DFT results

Formula & Space group & Theory & Result \\
\hline
monoclinic BiTeSe & C2/m, #12 & r2SCAN+rVV10 & cell volume 372.6 Å³; number of atoms in the cell 12 \\
L12-ordered Pt3Cr & - & HSE06+D3 & volume of the conventional unit cell 57.16 Å³; number of formula units Z 1; volume per atom 14.29 Å³ \\
monoclinic TaCl3 & C2/m, #12 & r2SCAN+rVV10 & cell volume V 368.0 Å³; number of formula units Z 4 \\
hexagonal V2CAs & P6_3/mmc, #194 & optB88-vdW & volume of the conventional unit cell 95.52 Å³; number of atoms in the cell 8 \\
rhombohedral RhSCl & R3m, #160 & r2SCAN+rVV10 & cell volume V (hexagonal axes) 173.2 Å³; number of formula units Z 3 \\
Ti3Co4SnSi2 & P3m1 & DFT (r2SCAN) & unit cell volume 138.1 Å³; number of formula units Z 1 \\
AlSnTe3 & P-31m & rev-vdW-DF2 & unit cell volume (10 atoms) 323.9 Å³ \\
hexagonal Mn5Ge3B & P6_3/mcm, #193 & DFT (r2SCAN) & conventional cell volume 223.4 Å³; number of atoms in the cell 18; volume per atom 12.41 Å³ \\